Computed values

stannite Cu2CdSiTe4 (I-42m)
functional: r2SCAN+rVV10
unit cell volume (16 atoms): 440.8 Å³

Au12 Cu1 Mg3 (P4/mmm)
functional: DFT-r2SCAN
unit cell volume (Z = 1): 271.8 Å³

LiHgPS4 (I-4)
functional: r2SCAN+rVV10
volume of the unit cell: 322.0 Å³
number of formula units Z: 2
volume per atom: 23.00 Å³

CoPd5 (P-6m2)
functional: r2SCAN+rVV10
volume of the conventional unit cell: 85.78 Å³
number of formula units Z: 1
volume per atom: 14.30 Å³

Hf3 N2 Ti1 (C2/m)
functional: DFT-r2SCAN
unit cell volume: 175.9 Å³
number of formula units Z: 2

CaMg2Sb2 (P-3m1)
functional: MS2
unit cell volume: 142.0 Å³
number of atoms in the cell: 5

Be2 Co1 Ni2 Si2 (R$\bar{3}$m)
functional: DFT-r2SCAN
unit cell volume (hexagonal axes, Z = 3): 217.6 Å³

Ag1 As2 Cu1 Ga4 S4 (C222)
functional: DFT-PBEsol
cell volume (24 atoms): 495.8 Å³

Cl5 Pb1 Tl3 (P2$_{1}$2$_{1}$2$_{1}$)
functional: r2SCAN+rVV10
volume of the conventional unit cell (Z = 4): 1030 Å³

C2 Co1 Dy1 (Amm2)
functional: DFT-r2SCAN
unit cell volume (8 atoms): 94.72 Å³

Al1 Cu2 Ga1 Te4 (C2)
functional: SevenNet-0 (machine-learned potential)
volume of the unit cell: 448.5 Å³
number of formula units Z: 2
volume per atom: 28.03 Å³

Bi1 Ga1 Ge1 Te4 (R3m)
functional: rev-vdW-DF2
volume of the unit cell (hexagonal axes, 21 atoms): 622.2 Å³

Li$_{2}$WO$_{4}$·H$_{2}$O (P2$_{1}$)
functional: r2SCAN+rVV10
volume of the unit cell: 237.2 Å³
number of atoms in the cell: 20

Au2 Sb1 (P6$_{3}$/mmc)
functional: MACE-MPA-0 (machine-learned potential)
volume of the conventional unit cell (Z = 2): 136.3 Å³

N16 O24 Ti1 Zr23 (Pmm2)
functional: r2SCANh
cell volume V: 904.3 Å³
number of formula units Z: 1
volume per atom: 14.13 Å³

As1 Bi1 Ni2 Zn2 (P4mm)
functional: DFT-PBEsol
volume of the conventional unit cell: 91.80 Å³
number of atoms in the cell: 6

AuCu3-type ScPd$_{3}$
functional: DFT-PBEsol
unit cell volume (Z = 1): 61.35 Å³
volume per atom: 15.34 Å³

B1 Mg1 Pt1 Rh2 (P4/mmm)
functional: TM
volume of the conventional unit cell (5 atoms): 68.38 Å³

Pt6ZnGa (Cmmm)
functional: DFT-PBEsol
unit cell volume (Z = 2): 236.0 Å³

MgPSe3 (R-3)
functional: DFT (LDA)
volume of the conventional unit cell (hexagonal axes): 672.2 Å³
number of formula units Z: 6

Ba1 C2 O6 Pb1 (Pmn2$_{1}$)
functional: DFT-r2SCAN
conventional cell volume: 287.4 Å³
number of atoms in the cell: 20

Cs1 Hf5 N6 (R$\bar{3}$m)
functional: DFT-r2SCAN
volume of the conventional unit cell (hexagonal axes, Z = 3): 480.6 Å³

PdAu6Sn (I4/mmm)
functional: OFR2
unit-cell volume: 277.3 Å³
number of atoms in the cell: 16
volume per atom: 17.33 Å³

Ag3 Bi1 Ca3 P2 (P$\bar{6}$)
functional: PET-MAD-S 1.6 (machine-learned potential)
unit cell volume: 197.9 Å³
number of atoms in the cell: 9
volume per atom: 21.99 Å³